Computed values

formula; symmetry; system; functional; electron DP constant [eV]
Te7S2; C2, No. 5; temperature: 300, bands: hse06, carriers: electrons, doping: 19; strained cells' levels (r2SCAN, without spin-orbit coupling); 2.3
cinnabar-type HgSe; -; -; strained cells' levels (r2SCAN, without spin-orbit coupling); 1.7